Simulation summary

AgInTeSe (P1) by LDA -> formation enthalpy -0.2 eV atom⁻¹
MoCoPt₂ (I4/mmm) by r2SCAN -> formation enthalpy -0.2 eV atom⁻¹
ZnInPTe (R3m) by AM05 (remark: doubtful: it includes the strain energy of another functional's geometry) -> formation enthalpy -0.3 eV atom⁻¹
SrTeSe₂ (P1) by r²SCAN+rVV10 -> formation enthalpy -1.1 eV atom⁻¹
TaRe₂S₂Se₄ (P3m1) by rev-vdW-DF2 -> formation enthalpy -0.5 eV atom⁻¹
PdCu6Ge (P-6m2) by r2SCAN -> formation enthalpy 0.0 eV atom⁻¹
RbYAuTe₃ (Cmcm) by r²SCAN+rVV10 -> formation enthalpy -1.1 eV atom⁻¹
RhB₂ (Pmmn) by AM05 -> formation enthalpy -0.1 eV atom⁻¹
alpha-SrCN2 (Pnma) by r2SCAN -> formation enthalpy -1.0 eV atom⁻¹ [experiment: SrCN2 (phase not stated): formation enthalpy -72.5 kcal/mol (298 K)]
HgCdSSe (Pmm2) by PET-OMAD-S (machine-learned potential) -> formation enthalpy -0.4 eV atom⁻¹
CdHgZn₆Te₇Se (Cm) by MACE-MPA-0 (machine-learned potential) -> formation enthalpy -0.5 eV atom⁻¹
Bi2Mo3O12 (P21/c) by r2SCAN -> formation enthalpy -1.9 eV atom⁻¹